First-principles data

Calculations on rhombohedral Ga₄PdPt₃ in #146 with r2SCAN yield an electrons per atom (filled shells, Pd 4d) of 9.3, a band centre from the Fermi level (filled shells, Pd 4d) of -3.49 eV, an electrons per atom (filled shells, Pt 5d) of 9.0, a band centre from the Fermi level (filled shells, Pt 5d) of -3.76 eV, an electrons per atom (filled shells, Ga 4s) of 1.1 and a band centre from the Fermi level (filled shells, Ga 4s) of -7.30 eV.

Calculations on the tetragonal Fe₂B(001)/t-HfO₂(001) interface with r²SCAN+rVV10 with HSE06 band edges (remark: this method failed a lab check: a barrier's change between two metals on one substrate) yield an electron barrier of 1.84 eV and a hole barrier of 4.46 eV.

Calculations on Li4AlRh3O8 in R-3m with r2SCAN yield a formation energy of -1.81 eV/atom.

Calculations on tetragonal Bi₂PdRuZr₂ in #122 (T/K = 600) with r2SCAN yield a frequency below which heat is carried (50%) of 50 cm-1 and a frequency below which heat is carried (90%) of 90 cm-1.

With r²SCAN+rVV10 with HSE06 band edges, we obtain for a Mg-on-Cu substitution in monoclinic ordered CuInTe₁.₅S₀.₅ in #5 a transition level above valence band (+1/0) of 0.98 eV and a transition level below conduction band (+1/0) of 0.01 eV.

Calculations on Sr18Ni9O35 in Immm with r2SCAN (remark: the magnetic order is undecided) yield a net magnetic moment of 0.05 μB/atom.

Calculations on B2 AlPd with HSE06 yield a density of states within about 0.4 eV of the Fermi level of 0.259 states/eV per atom, a shear modulus (Hill average) of 58.17 GPa, a Young's modulus (Hill average) of 156.4 GPa, an elastic constant C11 of 209.9 GPa, an elastic constant C12 of 145.6 GPa and an elastic constant C44 of 86.50 GPa.

With r2SCAN, we obtain for HfZnGaAl in Pmmm a field gradient Vzz (Hf) of 2.40 ×10²¹ V/m², a field gradient's asymmetry (Hf) of 0.19, a quadrupole coupling size (Hf) of 196 MHz, a highest NQR line (Hf) of 41.8 MHz, a field gradient Vzz (Zn) of 4.95 ×10²¹ V/m² and a field gradient's asymmetry (Zn) of 0.45.

With r²SCAN+rVV10 with HSE06 band edges, we obtain for the hexagonal Zn(0001)/orthorhombic In₄Te₃(010) interface (remark: this method failed a lab check: a barrier's change between two metals on one substrate) an electron barrier of 0.08 eV and a hole barrier of 0.38 eV.

With r²SCAN+U+rVV10, we obtain for tetragonal Br₂Cl₅K₃Mn₂ in #139 an electron mass (in the ab plane) of 1.7 m_e.

Calculations on monoclinic BiCa₂K₃O₆ in #12 with r2SCAN yield an energy above hull of 0.0 meV/atom, a cohesive energy of 4.25 eV/atom, a density of 4.42 g/cm³ and a formation energy with spin-orbit coupling of -2.038 eV/atom.

Calculations on tetragonal DyMoO₄ in #141 with PBEsol yield a density of 6.199 g/cm³, a mean distance to the nearest neighbour of 1.887 Å, a lattice constant a of 7.290 Å, a lattice constant c of 6.501 Å and a mean distance from the Dy site to its 8 nearest neighbours of 2.410 Å.

With HSE06+SOC, we obtain for mobile holes (h⁺) in triclinic BaF₈Sn₂Zn in #2 a Seebeck coefficient at 600 K (doping 1e+18 per cm³) of 714 μV/K, a Seebeck coefficient at 600 K (doping 1e+19 per cm³) of 516 μV/K, a Seebeck coefficient at 600 K (doping 1e+20 per cm³) of 318 μV/K and a Seebeck coefficient at 600 K (doping 1e+21 per cm³) of 126 μV/K.

Calculations on tetragonal Fe₂MoPt₃(110) in #123 (3.8 Å slab) with PBEsol yield a net magnetic moment of 1.22 μB/atom.

With LDA, we obtain for tetragonal ordered Hg₀.₅Zn₀.₅Se in #115 (P = 3 GPa) a volume of 23.5 Å³/atom.

Calculations on Mg diffusing interstitially in tin(IV) oxide (SnO₂) (rutile, charge state +2) with RPA+ on r²SCAN's orbitals (remark: this method missed its lab check) yield a migration barrier (along [0 0 1]) of 0.30 eV.

With r2SCAN, we obtain for rhombohedral BBr₂Ca₂O₃Rb in #155 a lowest optical phonon at the zone centre (negative if imaginary) of 12.88 cm⁻¹, a mean electronic relative permittivity of 2.246, a long-wavelength refractive index (mean over directions) of 1.499 and a birefringence (extraordinary less ordinary index) of -0.009.

With PBEsol, we obtain for rhombohedral ordered K₀.₅Li₀.₅Se₃At in #146 (remark: doubtful) a mean electron effective mass of 0.41 m_e.

With r2SCAN, we obtain for Ba2PtAuAl4 in Amm2 a states at the Fermi level of 0.50 per eV per atom.

With r²SCAN+rVV10, we obtain for trigonal Br₆Ca₂Ge in #162 a formation energy of -1.71 eV/atom.

Calculations on tetragonal InMn in #123 with TM yield a density of states within about 0.2 eV of the Fermi level of 0.608 states/eV per atom, a mean Fermi velocity of 4.480 10⁵ m/s, a spin polarisation near the Fermi level of -19.86 % and a largest spin moment on one atom of 2.948 μB.

With r²SCAN+rVV10, we obtain for Sr3AlP3 in Pnma (at 600 K) a cubic forces at classical thermal displacements percent of harmonic of 26, a four phonon percent of heat carrying phonons scattering of 8 and a tunnelling percent of conductivity of 16.

With r2SCAN, we obtain for Sr substituting for Y in AlB2-type YB2 in P6/mmm (1 in 8) a substitution energy of 3.03 eV.

Calculations on monoclinic BaO₄Ru in #14 with HSE06 yield a computed least direct gap of 2.50 eV and a computed band gap with spin-orbit coupling of 2.49 eV.